Task: estimate the r²SCAN+rVV10 with HSE06 band edges result for a thulium-on-cesium antisite defect in CsTe3TmZn (space group Cmcm, #63) (at the chemical potential limit most favorable to the defect) (remark: further charges may be stable).
Answer: formation energy (charge +2, Fermi level at VBM) 0.25 eV, formation energy (charge +1, Fermi level at VBM) 1.49 eV and formation energy (charge 0, Fermi level at VBM) 3.08 eV

Q: What does r²SCAN+rVV10 give for ZnGa2Te4 (space group I-42m)?
A: The phonon free energy at 50 K is 23 meV atom⁻¹, the phonon free energy at 100 K is 16 meV atom⁻¹, the phonon free energy at 200 K is -10 meV atom⁻¹, the phonon free energy at 298 K is -47 meV atom⁻¹, the phonon free energy at 600 K is -205 meV atom⁻¹ and the phonon free energy at 1000 K is -475 meV atom⁻¹.